Simulation summary

BiGa3O6 [P2_12_12_1], NM calculation by r²SCAN+U+rVV10 → crystal density 7.79 g/cm^3
Cu2MnV3(PO4)6 [P1] by r²SCAN+U → crystal density 3.50 g/cm^3
NiPd6Ga2 [Fmmm] by r²SCAN → crystal density 10.86 g/cm^3, decomposition energy (negative if stable) 26 meV per atom, cohesive energy Ec 4.31 eV atom⁻¹, DOS at the Fermi level 0.40 per eV per atom
C14 Laves phase ZrRu2 by r²SCAN → crystal density 9.93 g/cm^3, decomposition energy (negative if stable) 79 meV per atom, cohesive energy Ec 6.48 eV atom⁻¹, DOS at the Fermi level 0.95 per eV per atom
a-(Ta2O5)0.443(PbO)0.473(Al2O3)0.084 by r²SCAN+rVV10 (remark: a learned potential made the glass) → volumetric mass density 7.59 g/cm^3
a-Si0.95Sc0.05O1.64N0.224 by a learned potential → density (d) 2.392 g/cm^3, atom density 70.755 atoms/nm³, ⟨CN_cation⟩ 4.043
SrCaTiNbO6 [F-43m] by r²SCAN+U → crystal density 4.90 g/cm^3
MgScGaHfO6 [R3], NM calculation by r²SCAN → crystal density 6.24 g/cm^3, cohesive energy Ec 6.37 eV atom⁻¹
ThNbC2 [Pnma] by r²SCAN → crystal density 9.60 g/cm^3, decomposition energy (negative if stable) -4 meV per atom, cohesive energy Ec 7.44 eV atom⁻¹, DOS at the Fermi level 0.32 per eV per atom
Hf7Re(P2O7)8 [P1] by r²SCAN → crystal density 4.06 g/cm^3, decomposition energy (negative if stable) 1 meV per atom, cohesive energy Ec 6.10 eV atom⁻¹
Zn4TiO5 [Pmn2_1] by r²SCAN+U → crystal density 5.44 g/cm^3, decomposition energy (negative if stable) 94 meV per atom
amorphous Fe81B10C9 alloy by r²SCAN (remark: a learned potential made the glass) → volumetric mass density 7.37 g/cm^3
RhRuTe6 [P-1] by r²SCAN+rVV10 → crystal density 8.01 g/cm^3
Ta3Nb [Pm-3n] by r²SCAN → crystal density 14.25 g/cm^3, decomposition energy (negative if stable) 79 meV per atom, cohesive energy Ec 7.50 eV atom⁻¹, DOS at the Fermi level 0.83 per eV per atom
SrCu3Ru4O12 [Im-3] by r²SCAN → crystal density 7.04 g/cm^3, decomposition energy (negative if stable) -1 meV per atom, cohesive energy Ec 4.92 eV atom⁻¹, DOS at the Fermi level 0.31 per eV per atom
Cu2Al2Te3Se [C2] by r²SCAN+rVV10 → crystal density 5.23 g/cm^3, decomposition energy (negative if stable) 13 meV per atom, cohesive energy Ec 3.72 eV atom⁻¹
Zr12Ge2N4PoTe [Pmm2] by r²SCAN → crystal density 7.62 g/cm^3, decomposition energy (negative if stable) 43 meV per atom, cohesive energy Ec 6.18 eV atom⁻¹, DOS at the Fermi level 0.33 per eV per atom
Ga4GeTe3 [Pm-3m] by r²SCAN+rVV10 → crystal density 6.52 g/cm^3, decomposition energy (negative if stable) 271 meV per atom, cohesive energy Ec 3.01 eV atom⁻¹, DOS at the Fermi level 0.36 per eV per atom
Li2AcAlS4 [P3121] by r²SCAN → crystal density 3.79 g/cm^3, decomposition energy (negative if stable) 21 meV per atom, cohesive energy Ec 4.56 eV atom⁻¹
amorphous Ga40In32Zn28 oxide by r²SCAN+rVV10 (remark: a learned potential made the glass) → volumetric mass density 5.83 g/cm^3
Zr4RhN2 [I4/mmm] by GGA-PBEsol → crystal density 7.87 g/cm^3, decomposition energy (negative if stable) 49 meV per atom, DOS at the Fermi level 0.56 per eV per atom
InCrO4F [C2/m] by r²SCAN → crystal density 3.80 g/cm^3
Sc2MgGeP4 [Pc] by r²SCAN+rVV10 → crystal density 3.18 g/cm^3, decomposition energy (negative if stable) 73 meV per atom, cohesive energy Ec 4.54 eV atom⁻¹, DOS at the Fermi level 0.08 per eV per atom
Li2SnSiS4 [I-42m] by r²SCAN+rVV10 → crystal density 3.06 g/cm^3, decomposition energy (negative if stable) 25 meV per atom, cohesive energy Ec 3.99 eV atom⁻¹